Calculated properties

With r2SCAN, we obtain for Hf₃Ni₈Ga in R3m, #160 a mean Bader charge (Hf) of 1.55 e, a mean Bader charge (Ni) of -0.58 e and a mean Bader charge (Ga) of 0.01 e. Calculations on amorphous La₀.₃₉Hf₀.₃₃Zr₀.₂₈O₀.₈₄₇N₀.₆₃₉ with r2SCAN+rVV10 (remark: a learned potential made the glass; this method failed its lab check; its conductivities tend to be low) yield a Allen-Feldman thermal conductivity (600 K) of 0.844 W/(m K). With WC, we obtain for the (11-20) surface of Mn2AuC in R-3m (5.8 Å film) a density of states within about 0.2 eV of the Fermi level of 0.576 states/eV per atom, a spin polarisation near the Fermi level of -28.46 % and a largest spin moment on one atom of 3.044 μB. With r2SCAN, we obtain for BiSc₂WO₈ in Cmmm, #65 a calculated band gap of 0.00 eV. Calculations on WRhPt2 in I-4m2 with r2SCAN yield a states at the Fermi level of 0.68 per eV per atom. Calculations on ZrNi₂Sn₂ in P4/nmm, #129 with r2SCAN yield an energy of formation of -0.25 eV per atom. Calculations on LiSrMgAu₂ in I4̄m2, #119 with r2SCAN yield a states at the Fermi level of 0.41 per eV per atom. Calculations on CsVN₂ in Fd3̄m, #227 (-0.5% axial strain in the [110] direction) with r2SCAN yield an energy relative to the unstrained cell of 0.219 meV/atom and a uniaxial stress, positive in tension of -0.694 GPa. With r2SCAN, we obtain for Gd₂OsIrP₂O₂ in P4̄m2, #115 an interband ε2 (0.5 eV) of 0.00, an interband ε2 (0.75 eV) of 0.00, an interband ε2 (1 eV) of 0.24, an interband ε2 (1.25 eV) of 2.0, an interband ε2 (1.5 eV) of 2.6 and an interband ε2 (2 eV) of 10. Calculations on amorphous 53.8In₂O₃-46.2SiO₂ (mol%) with r2SCAN+rVV10 (remark: a learned potential made the glass; this method failed its lab check; its conductivities tend to be low) yield a Allen-Feldman thermal conductivity (600 K) of 0.720 W/(m K). Calculations on W₆MoCr in Cmmm, #65 with r2SCAN yield a bulk modulus of 299 GPa. With r2SCAN, we obtain for a neutral missing Ge atom (v(Ge)) in SnGe₃O₈ in Immm, #71 (2b site (0, 0.5, 0.5), under Ge-rich conditions) a change of net moment of 0.0 μB. Calculations on PbIn₂NpCl₈ in P2/m, #10 with HSE06 yield a calculated least direct gap of 1.71 eV. With r2SCAN, we obtain for KRbAl₂O₄ in I4̄, #82 a mean electronic relative permittivity of 2.643, a long-wavelength refractive index (mean over directions) of 1.626 and a birefringence (extraordinary less ordinary index) of -0.007. With GW (G0W0@r2SCAN), we obtain for Ca2Nb2O7 in P21 a calculated band gap of 5.10 eV. As measured, Ca2Nb2O7 (phase not stated) has a band gap of 4.3 eV (powder). With r2SCAN+rVV10, we obtain for the HfRu(110) [Pm3̄m]/TiAl₃(101) [I4/mmm] interface a work of separation of 3.90 J/m², a shortest distance across of 2.43 Å and a contact potential of -0.0184 eV.